Calculated properties

quartz (SiO2) in P3221, trigonal by PBEsol (remark: doubtful) → average linear CTE at 300 K 14.11 10⁻⁶/K; vs lab value: linear thermal expansion coefficient 14 10⁻⁶/K (quartz, 293 to 473 K)